DFT results

Formula, Symmetry, System, Functional, Remark, Magnetic moment [Bohr magnetons per atom]
Fe-Sn compound Fe2Sn, "P-3m1, No. 164", -, LDA+SOC, -, 1.51
cesium cerium bismuth sulfide (Cs3CeBi2S6), "C2/m, No. 12", -, r2SCAN+rVV10, -, 0.08
alpha-Bi, -, -, r2SCAN+D4, -, 0.00
Na3Y4AgSe4S4, "C2/m, No. 12", -, r2SCAN meta-GGA, -, 0.00
calcium nickel titanium oxide (Ca7Ni12TiO32), "Cm, No. 8", -, r2SCAN+U, the magnetic order is undecided, 0.04
Mn-Co compound Mn5Co, "P4/mmm, No. 123", -, r2SCAN meta-GGA, -, 0.78
Hf-Mn-Ga compound Hf2Mn3Ga, "P63/mmc, No. 194", "(10-10) surface plane, 4.2 Å film", r2SCAN meta-GGA, -, 1.49
molybdenum osmium boride (Mo2OsB2), "Pnnm, No. 58", -, r2SCAN meta-GGA, -, 0.00
Cd4Te3S, I-42m, -, r2SCAN+rVV10, -, 0.00
barium magnesium tungsten oxide (BaMgWO5), "P21/c, No. 14", -, r2SCAN meta-GGA, -, 0.00
Ta-W compound TaW3, "Immm, No. 71", -, r2SCAN+rVV10, -, 0.00
Co2O3F, Cmcm, -, r2SCAN+U, -, 0.00